Simulation summary

In2B4As3Sb3 in P3m1 | r2SCAN+SOC | unit cell volume 246.4 Å³ | number of formula units Z 1
Cs3V4F12 in R3m | r2SCAN+U | cell volume V (hexagonal axes, 57 atoms) 959.9 Å³ | volume per atom 16.84 Å³
KGaSe3 in Cmc21 | DFT (PBEsol) | volume of the unit cell 535.9 Å³ | number of formula units Z 4
ThCo2Sn2 in P4/nmm | DFT (r2SCAN) | conventional cell volume 199.3 Å³ | number of formula units Z 2
IrAsTe in P213 | r2SCAN+rVV10 | volume of the unit cell 236.4 Å³ | number of atoms in the cell 12 | volume per atom 19.70 Å³
TiNbPt14 in P-1 | DFT (r2SCAN) | unit-cell volume (Z = 1) 245.4 Å³ | volume per atom 15.34 Å³
Ag2ZnI4 (silver tetraiodozincate) in I-4 | r2SCAN+rVV10 | volume of the unit cell 480.5 Å³ | number of formula units Z 2
Zn2SSe in R3m | PET-OMat-S+D3(BJ) (machine-learned potential) | volume of the conventional unit cell (hexagonal axes, 12 atoms) 252.3 Å³